{"formula": "TiSn3S2Se4Te2", "sg": "P3m1, #156", "xc": "PBEsol+DMFT", "linear specific heat coefficient γ [mJ/(mol K²)]": 11.21}
{"formula": "SrCoNiP2", "sg": "F222, #22", "case": "F222 order", "xc": "PBEsol+DMFT", "linear specific heat coefficient γ [mJ/(mol K²)]": 11.735}
{"formula": "Co8N", "sg": "Fm-3m", "case": "(111) surface, 12.3 Å film", "xc": "PBEsol+DMFT", "linear specific heat coefficient γ [mJ/(mol K²)]": 180.72}
{"formula": "Mn5B2", "sg": "C2/c, #15", "xc": "PBEsol+DMFT", "linear specific heat coefficient γ [mJ/(mol K²)]": 38.297}
{"formula": "YFe2Ga2C", "sg": "P4/mmm, #123", "case": "+1.5% biaxial strain in the (001) plane", "xc": "PBEsol+DMFT", "linear specific heat coefficient γ [mJ/(mol K²)]": 21.054}
{"formula": "Ca4Mg2Co3Rh", "sg": "C2, #5", "xc": "PBEsol+DMFT", "linear specific heat coefficient γ [mJ/(mol K²)]": 83.57}
{"formula": "Hf6CoPt", "sg": "Pm-3, #200", "xc": "PBEsol+DMFT", "linear specific heat coefficient γ [mJ/(mol K²)]": 26.448}
{"formula": "Ru3Pd3Al5Sn", "sg": "Cmm2, #35", "xc": "PBEsol+DMFT", "linear specific heat coefficient γ [mJ/(mol K²)]": 6.19}
{"formula": "Pd3Sn", "sg": "P6_3/mmc, #194", "case": "on the lattice of Ag3Sn", "xc": "PBEsol+DMFT", "linear specific heat coefficient γ [mJ/(mol K²)]": 3.720}
{"formula": "Ta3Ru", "sg": "Cmcm, #63", "xc": "PBEsol+DMFT", "linear specific heat coefficient γ [mJ/(mol K²)]": 4.136}
{"formula": "NiAs-type titanium monotelluride (TiTe)", "xc": "PBEsol+DMFT", "linear specific heat coefficient γ [mJ/(mol K²)]": 6.296}
{"formula": "Pd2Te", "sg": "P6_3/mmc, #194", "xc": "PBEsol+DMFT", "linear specific heat coefficient γ [mJ/(mol K²)]": 4.254}
{"formula": "Ti4NbCo5", "sg": "P4/mmm, #123", "xc": "PBEsol+DMFT", "linear specific heat coefficient γ [mJ/(mol K²)]": 49.31}
{"formula": "PtCo5Al6", "sg": "Cmmm, #65", "case": "on the lattice of PtRu5Al6", "xc": "PBEsol+DMFT", "linear specific heat coefficient γ [mJ/(mol K²)]": 55.56}
{"formula": "PtPdAgGa", "sg": "Cmm2, #35", "xc": "PBEsol+DMFT", "linear specific heat coefficient γ [mJ/(mol K²)]": 2.420}
{"formula": "TiMn2P2", "sg": "I4/mmm, #139", "xc": "PBEsol+DMFT", "linear specific heat coefficient γ [mJ/(mol K²)]": 16.285}
{"formula": "Ca2PdNiZn", "sg": "Imm2, #44", "case": "at 20 GPa", "xc": "PBEsol+DMFT", "linear specific heat coefficient γ [mJ/(mol K²)]": 4.950}
{"formula": "Y2Co6Al3B", "sg": "P-6m2", "xc": "PBEsol+DMFT", "linear specific heat coefficient γ [mJ/(mol K²)]": 38.58}
{"formula": "WCoNiSi3", "sg": "Pmm2, #25", "xc": "PBEsol+DMFT", "linear specific heat coefficient γ [mJ/(mol K²)]": 13.074}
{"formula": "Nb2CSb MAX phase", "sg": "P6_3/mmc, #194", "xc": "PBEsol+DMFT", "linear specific heat coefficient γ [mJ/(mol K²)]": 7.424}
{"formula": "(110) Sc4FeZn3 surface", "sg": "P4/mmm, #123", "case": "4.5 Å film", "xc": "PBEsol+DMFT", "linear specific heat coefficient γ [mJ/(mol K²)]": 21.296}
{"formula": "HfCo2Ga", "sg": "Fm-3m, #225", "xc": "PBEsol+DMFT", "linear specific heat coefficient γ [mJ/(mol K²)]": 25.568}
{"formula": "NiAg2Cu2Al5", "sg": "Cm, #8", "xc": "PBEsol+DMFT", "linear specific heat coefficient γ [mJ/(mol K²)]": 5.74}
{"formula": "(101) Rh2Co3 surface", "sg": "I4/mmm, #139", "case": "7.7 Å film", "xc": "PBEsol+DMFT", "linear specific heat coefficient γ [mJ/(mol K²)]": 81.80}
{"formula": "MgFe2SiP", "sg": "I4mm, #107", "case": "on the lattice of CdFe2SiP", "xc": "PBEsol+DMFT", "linear specific heat coefficient γ [mJ/(mol K²)]": 14.100}
{"formula": "titanium digermanide (TiGe2)", "sg": "I4/mmm, #139", "xc": "PBEsol+DMFT", "linear specific heat coefficient γ [mJ/(mol K²)]": 7.452}
{"formula": "CaNbS3", "sg": "Pm-3m", "xc": "PBEsol+DMFT", "linear specific heat coefficient γ [mJ/(mol K²)]": 3.905}
{"formula": "Nb2SiSTe", "sg": "P3m1, #156", "xc": "PBEsol+DMFT", "linear specific heat coefficient γ [mJ/(mol K²)]": 3.900}
{"formula": "TiCu2Al", "sg": "Fm-3m", "xc": "PBEsol+DMFT", "linear specific heat coefficient γ [mJ/(mol K²)]": 4.612}
{"formula": "La2Rh3Ge", "sg": "R-3m, #166", "case": "-1.5% biaxial strain in the (0001) plane", "xc": "PBEsol+DMFT", "linear specific heat coefficient γ [mJ/(mol K²)]": 8.070}
{"formula": "MnSi", "sg": "Pm-3m", "xc": "PBEsol+DMFT", "linear specific heat coefficient γ [mJ/(mol K²)]": 6.276, "measured": "MnSi (B20, P213): Sommerfeld coefficient = 36 mJ/(mol K²) (helical magnetic state)"}
{"formula": "Hf3Zr2NbN6", "sg": "P3m1", "xc": "PBEsol+DMFT", "linear specific heat coefficient γ [mJ/(mol K²)]": 11.36}